Computed values

Q: What does GGA-PBEsol give for GdSH in P4/nmm (remark: another spin order may be lower)?
A: The total magnetic moment is 7.01 μB per formula unit.

Task: estimate the r²SCAN result for Ba2TaMoO6 in P-3m1.
Answer: magnetic moment 0.00 μB per formula unit

Q: What does GGA-PBEsol give for Ni4RhMnMg2C2 in #139 (remark: not the ground state)?
A: The total magnetic moment per formula unit is 1.53 μB.

Task: estimate the r²SCAN result for ZrNi4In in F-43m.
Answer: magnetic moment 0.23 μB per formula unit

Task: estimate the r²SCAN result for RhNaGe in #129.
Answer: magnetic moment 0.00 μB per formula unit

Task: estimate the mBEEF result for CdCoFe14 in #65 (remark: another spin order may be lower).
Answer: magnetic moment per formula unit 39.08 μB

Q: What does r2SCAN+rVV10 give for HfNi2Te3 in #11 (remark: the magnetic order is undecided)?
A: The total spin moment per formula unit is 0.80 μB.

Q: What does GGA-PBEsol give for Cu3Si4O12 in Im-3 (remark: another spin order may be lower)?
A: The net magnetic moment per formula unit is 1.00 μB.

Task: estimate the r2SCAN+U result for Fe2Ge3O8 in #12.
Answer: magnetic moment 0.00 μB/formula unit

Q: What does r²SCAN give for IrBe2 in I4/mmm?
A: The net magnetic moment is 0.00 μB/formula unit.

Q: What does r²SCAN give for Ba2LaAuO6 in #7?
A: The total spin moment per formula unit is 0.00 μB.

Q: What does r2SCAN+rVV10 give for Ga2S3 in P-3m1?
A: The magnetic moment per formula unit is 0.00 μB.